Simulation summary

Compound  Symmetry  Theory  Largest shear thickness coupling k2 [%]  Largest clamped film e31f [C/m²]  Largest harvesting figure [GPa]
defect chalcopyrite cadmium thiogallate  No. 82  r2SCAN  2.2  0.25  0.79
ScSnNbO6  P42nm  r2SCAN  0.7  0.57  1.4
Ba2NbO(PO4)2F  No. 4  r2SCAN  0.1  0.07  0.05
Zn2P2S7  No. 5  r2SCAN  1.1  0.16  0.38